Calculated properties

Task: estimate the a study of an altermagnet's splitting in HSE06 (with r²SCAN's k-mesh correction) result for orthorhombic MnNaF₃ (Imma).
Answer: HSE06 mean altermagnetic band splitting 0.003 eV

Q: What does DFT (r2SCAN) give for monoclinic VSO₄·H₂O (C2/c) (remark: the magnetic order is undecided)?
A: The maximum magnetic moment on an individual atom is 2.26 μ_B, the Js is 0.38 T and the min(E_non-FM) − EFM is 0.0 meV per magnetic atom.

Task: estimate the DFT (r2SCAN) result for orthorhombic ZnSe₂S (Ama2).
Answer: mass density 4.09 g/cm^3, decomposition energy (negative if stable) 245 meV/atom and energy of cohesion 2.62 eV/atom

Q: What does DFT (r2SCAN) give for B1 BiY?
A: The phonon-limited electrical resistivity at 300 K in the lowest-resistivity direction is 26.63 μΩ cm, the ratio of the resistivity along the least conductive direction to that along the most conductive is 1.00, the phonon-limited resistivity at 77 K from the Ziman formula (r2SCAN) is 4.79 μΩ cm, the r2SCAN phonon-limited TCR at 300 K is 0.35 % per K, the r2SCAN Drude scattering time τ at 300 K is 42.9 fs and the intraband plasma energy at the r2SCAN level is 2.07 eV.

Task: estimate the r²SCAN+rVV10 result for rhombohedral ScNi₂SbO₆ (R3).
Answer: heat of formation -2.06 eV/atom

Q: What does Boltzmann equation in PET-OMat (on a structure that the potential relaxed and DFT didn't) give for orthorhombic Bi₃Ni₃Ti₂K (Imm2) (temperature: 300)?
A: The phonon mean free path at 50% cumulative lattice thermal conductivity at 300 K (BTE, machine-learning potential) is 20.1 nm.

Q: What does DFT-PBE give for PdAsSe (P213)?
A: The heat of formation is -0.35 eV/atom.

Task: estimate the DFT (r2SCAN) result for monoclinic ThCdF₆ (P2₁/m).
Answer: theoretical energy gap 6.04 eV

Task: estimate the MEAM (force field) result for orthorhombic Ni₂CoMn (Pmmm) (+1% strain along [001], no Poisson relaxation).
Answer: strain energy 0.959 meV/atom and uniaxial stress (tension positive) 2.676 GPa

Q: What does EAM (force field) give for Ti3W3Al2 (R32) (remark: without LO-TO splitting)?
A: The ω_max(Γ) is 361 cm^-1.

Q: What does DFT-PBE give for full-Heusler SnHgBa₂?
A: The theoretical smallest valence-to-conduction band separation at the same k-point is 0.31 eV.

Task: estimate the DFT (r2SCAN) result for cubic OsAlBa₂O₆ (Fm3̄m).
Answer: mass density 7.88 g/cm^3 and energy of cohesion 5.83 eV/atom